Simulation summary

## PtAu14In (space group Amm2)
DFT-r2SCAN results
smallest gold–gold separation d_min: 2.86 Å
dNN(Pt–In): 2.87 Å

## Ga2ZnAg8 (space group C2/m)
DFT-r2SCAN results
dNN(Ag–Ga): 2.75 Å
dNN(Ag–Zn): 2.78 Å

## Bi3CsS5 (space group Pnma)
r2SCAN+rVV10 results
dNN(Bi–S): 2.62 Å
dNN(Cs–S): 3.43 Å

## AuCaGe2 (space group Cmcm)
DFT-r2SCAN results
smallest germanium–germanium separation d_min: 2.45 Å
dNN(Au–Ge): 2.47 Å
dNN(Ca–Au): 3.25 Å

## C14H15N3OS2 (space group P-1)
r2SCAN+rVV10 results
dNN(C–H): 1.08 Å
dNN(C–O): 1.23 Å
dNN(C–N): 1.29 Å
smallest carbon–carbon separation d_min: 1.38 Å
dNN(C–S): 1.67 Å

## La10Al5Br4 (space group I4/mcm)
r2SCAN+rVV10 results
smallest aluminum–aluminum separation d_min: 2.76 Å
dNN(La–Br): 3.10 Å
dNN(La–Al): 3.19 Å

## W4V2Ta3 (space group P-3m1)
DFT-r2SCAN results
dNN(V–W): 2.67 Å
dNN(Ta–W): 2.70 Å

## RhFe2I8 (space group Cm)
r2SCAN+U+rVV10 results
dNN(Fe–I): 2.51 Å
dNN(Rh–I): 2.68 Å

## MgHgNpI6 (space group P312)
r2SCAN+rVV10 results
dNN(Mg–I): 2.93 Å
dNN(Np–I): 3.01 Å
dNN(Hg–I): 3.57 Å

## In4AgY5 (space group P4/mmm)
DFT-r2SCAN results
dNN(Y–Ag): 3.12 Å
dNN(Y–In): 3.25 Å

## C7H8N2O3S (space group P-1)
r2SCAN+rVV10 results
dNN(H–N): 1.02 Å
dNN(C–H): 1.08 Å
dNN(C–O): 1.25 Å
dNN(C–N): 1.34 Å
smallest carbon–carbon separation d_min: 1.38 Å
dNN(O–S): 1.45 Å

## LaCe2CuN4 (space group Cmcm)
DFT-r2SCAN results
dNN(Cu–N): 1.99 Å
dNN(Ce–N): 2.32 Å
dNN(La–N): 2.53 Å

## AgCa2Ge (space group P4/mmm)
DFT-r2SCAN results
dNN(Ca–Ge): 3.12 Å
dNN(Ca–Ag): 3.20 Å

## Ga5Au (space group C2/m)
DFT-r2SCAN results
smallest gallium–gallium separation d_min: 2.58 Å
dNN(Au–Ga): 2.64 Å

## SnTi3 (space group Pm-3n)
DFT-r2SCAN results
smallest titanium–titanium separation d_min: 2.63 Å
dNN(Ti–Sn): 2.95 Å

## Ba3CePu2O9 (space group P-3m1)
DFT-r2SCAN results
dNN(Pu–O): 2.19 Å
dNN(Ce–O): 2.23 Å
dNN(Ba–O): 3.10 Å

## Ba2CuIr3O12 (space group P-1)
r2SCAN+U results
dNN(Ir–O): 1.78 Å
dNN(Cu–O): 1.85 Å
dNN(Ba–O): 2.59 Å

## FeLaN2 (space group P3121)
DFT-r2SCAN results
dNN(Fe–N): 1.88 Å
dNN(La–N): 2.51 Å

## HfSbSe4 (space group C2/m)
r2SCAN+rVV10 results
dNN(Hf–Se): 2.67 Å
dNN(Sb–Se): 2.75 Å

## Ba8Sr (space group Cmcm)
DFT-r2SCAN results
dNN(Ba–Sr): 4.46 Å
smallest barium–barium separation d_min: 4.48 Å

## SnNi2Hf2 (space group P42/mnm)
DFT-r2SCAN results
smallest nickel–nickel separation d_min: 2.51 Å
dNN(Hf–Ni): 2.62 Å
dNN(Ni–Sn): 2.78 Å

## Ba8PtP2 (space group C2/m)
DFT-r2SCAN results
dNN(Ba–Pt): 3.16 Å
dNN(Ba–P): 3.18 Å

## Sr2Ca2In2N (space group I41/amd)
DFT-r2SCAN results
dNN(Ca–N): 2.49 Å
dNN(Sr–N): 2.52 Å
smallest indium–indium separation d_min: 3.31 Å

## ordered TiTa0.5Nb1.5 (space group P-1)
DFT-r2SCAN results
smallest niobium–niobium separation d_min: 2.76 Å
dNN(Ti–Nb): 2.81 Å
dNN(Ta–Nb): 2.82 Å

## InGeTe2 (space group R-3m)
r2SCAN+rVV10 results
dNN(Ge–Te): 2.98 Å
dNN(In–Te): 3.08 Å

## AuLaAs (space group Cm)
DFT-r2SCAN results
dNN(Au–As): 2.55 Å
dNN(La–Au): 3.05 Å

## Ni2Cu5Zn5 (space group C2/m)
DFT-r2SCAN results
dNN(Ni–Zn): 2.48 Å
dNN(Cu–Zn): 2.51 Å
dNN(Ni–Cu): 2.53 Å
smallest copper–copper separation d_min: 2.54 Å

## Rb3PaPo4 (space group Cmmm)
r2SCAN+rVV10 results
dNN(Pa–Po): 3.01 Å
dNN(Rb–Po): 3.59 Å

## ErTl3I6 (space group C2)
r2SCAN+rVV10 results
dNN(Er–I): 3.00 Å
dNN(Tl–I): 3.38 Å

## FeNa4O3 (space group Cc)
r2SCAN+U results
dNN(Fe–O): 1.88 Å
dNN(Na–O): 2.20 Å

## Ga5Ru3Y2 (space group Ibam)
DFT-r2SCAN results
dNN(Ru–Ga): 2.46 Å
dNN(Y–Ru): 2.95 Å

## CuPt2Sc (space group Pmmm)
DFT-r2SCAN results
dNN(Pt–Cu): 2.70 Å
dNN(Sc–Pt): 2.77 Å